Simulation summary

Within PBEsol, Mn<sub>2</sub>B<sub>2</sub>Sn (Cmmm) is found to have a cell volume of 102.9 Å³ and a number of formula units Z of 2. Within PBEsol, Ir<sub>3</sub>Ag (Cmmm) is found to have a cell volume (Z = 2) of 116.6 Å³. LuBO<sub>3</sub> (P6<sub>3</sub>/m) was studied in r2SCAN, where its cell volume (Z = 6) equals 305.1 Å³. Within HSE12s, CoCu<sub>7</sub> (Fmmm) is found to have a cell volume of 393.5 Å³, a number of formula units Z of 4 and a volume per atom of 12.30 Å³. Si<sub>3</sub>N<sub>4</sub> (R3c) was studied in r2SCAN, where its cell volume (hexagonal axes) equals 431.8 Å³, its number of atoms in the cell equals 42 and its volume per atom equals 10.28 Å³. Within r2SCAN, LuScBe2Ga2 (P3m1) is found to have a cell volume (6 atoms) of 96.84 Å³. MgCdSe<sub>2</sub> (P3m1) was studied in PET-OMat-S (machine-learned potential), where its cell volume equals 113.6 Å³ and its number of atoms in the cell equals 4. Within r2SCAN, Li<sub>3</sub>LuO<sub>3</sub> (R-3) is found to have a cell volume (hexagonal axes) of 438.9 Å³ and a number of atoms in the cell of 42. Within r2SCAN, LiScSi<sub>2</sub>O<sub>6</sub> (C2/c) is found to have a cell volume of 442.0 Å³ and a number of formula units Z of 4. Within MACE-MPA-0 (machine-learned potential), Zn3SSeTe (P3m1) is found to have a cell volume of 146.9 Å³, a number of formula units Z of 1 and a volume per atom of 24.48 Å³. Within PBE, Ge3Si5 (Pm) is found to have a cell volume of 172.3 Å³ and a number of formula units Z of 1. Al2GaPAs2 (Imm2) was studied in PBEsol, where its cell volume equals 263.6 Å³ and its number of formula units Z equals 2.